First-principles data

crystal  space group  functional  result
cubic Co1 Mn1  Pm-3m  r2SCAN meta-GGA  unit cell volume (2 atoms) 22.94 Å³
orthorhombic Au3 Ti1  Fmmm  BEEF-vdW  conventional cell volume 284.9 Å³; number of formula units Z 4; volume per atom 17.81 Å³
orthorhombic Ir1 La1 Mg4  Pmma  r2SCAN meta-GGA  conventional cell volume (12 atoms) 280.2 Å³
SrAu2Zn2In  P-3m1  r2SCAN meta-GGA  cell volume 129.7 Å³; number of formula units Z 1
tetragonal Ba1 Co1 O2  I-42d  r²SCAN+U  volume of the conventional unit cell (16 atoms) 249.6 Å³; volume per atom 15.60 Å³
hcp In  P63/mmc  r²SCAN+D3(BJ)  cell volume V 51.51 Å³; number of atoms in the cell 2
tetragonal F4 Li1 Lu1  P4/nbm  r2SCAN meta-GGA  volume of the conventional unit cell 135.4 Å³; number of atoms in the cell 12
1T-HfS2  P-3m1  r²SCAN+D3(BJ)  volume of the unit cell (3 atoms) 66.54 Å³
trigonal La1 O6 Y3  P3m1  MACE-MPA-0 (machine-learned potential)  cell volume V 145.5 Å³; number of atoms in the cell 10
Hf4N5  I4/m  r2SCAN meta-GGA  unit cell volume (18 atoms) 225.9 Å³; volume per atom 12.55 Å³
La2LuAl3O9  Cmmm  MACE-MPA-0 (machine-learned potential)  unit-cell volume (30 atoms) 320.5 Å³; volume per atom 10.68 Å³
zincblende HfC  -  PET-OMAD-S+D3(BJ) (machine-learned potential)  unit cell volume (8 atoms) 122.6 Å³
monoclinic Ce1 Hf1 O4  C2/c  r2SCAN meta-GGA  volume of the conventional unit cell (Z = 4) 306.7 Å³
monoclinic As1 Ca1 Zn1  C2/m  DFT-LDA  cell volume 254.8 Å³; number of formula units Z 4
rhombohedral Ca2 Rh1 Si1  R3m  r²SCAN+rVV10  unit cell volume (hexagonal axes, 12 atoms) 329.4 Å³
trigonal Ga1 H9 In2  P-3m1  PET-MAD-S 1.6 (machine-learned potential)  volume of the conventional unit cell 151.8 Å³; number of formula units Z 1